Computed values

Formula & Space group & Case & Theory & Result \\
\hline
NpFrF6 & P-1 & - & r2SCAN+U & formation energy from the elements -3.5 eV per atom \\
Ag6V2O13As2 & C2/c & - & HSE06 & calculated bandgap 2.6 eV \\
NiCaF4 & C2/c & - & r2SCAN+U & C44 43.3 GPa; C55 42.4 GPa; C66 34.3 GPa; C15 -3.0 GPa; C25 -2.9 GPa; C35 -2.7 GPa \\
GaPdCr4S8 & F-43m & - & r2SCAN & density of states within about 0.4 eV of the Fermi energy 0.372 states/eV per atom; spin polarization P close to the Fermi level 57.25 %; maximum local spin moment 2.856 Bohr magnetons \\
La6Ru2N & P21/c & 99Ru Mössbauer spectrum & r2SCAN & Ru Mössbauer shift δ (w.r.t. Ru metal) 0.12 mm/s; quadrupolar coupling constant at the Ru nucleus 0.96 mm/s; Vzz at the Ru nucleus 12.4 ×10²¹ V/m²; (Vxx − Vyy)/Vzz at the Ru site 0.48 \\
RhY6Br10 & P-1 & - & r2SCAN+rVV10 shifted to the HSE06 gap & calculated absorption onset energy minus bandgap 0.10 eV; threshold energy for direct absorption of 10 per micrometer 1.52 eV; direct absorption coefficient at 589 nm 13 per μm; ideal solar cell efficiency η (thickness L = 0.5 μm, direct absorption) 11.5 % \\
Rb4HgBi2 & R-3m & - & r2SCAN+rVV10 & square root of the per-axis mean-square displacement (MSD) of Rb at 0 K 0.063 Å; square root of the per-axis mean-square displacement (MSD) of Hg at 0 K 0.047 Å; square root of the per-axis mean-square displacement (MSD) of Bi at 0 K 0.046 Å \\
AgGa4AlSe8 & P-42m & - & PBEsol & atomic volume 24 A^3/atom \\